## BaIn2Te4 in I-4
r2SCAN+rVV10 results
Fröhlich coupling α of the electrons: 0.76
binding of the electrons' large polaron: 13.2 meV
Fröhlich coupling α of the holes: 1.36
binding of the holes' large polaron: 24.0 meV
static permittivity behind the polarons: 11.2
mean energy of the longitudinal polar phonons: 17 meV

## Mn(NH3)Se in P21/m
r2SCAN+rVV10 results
net magnetic moment: 0.00 μB per atom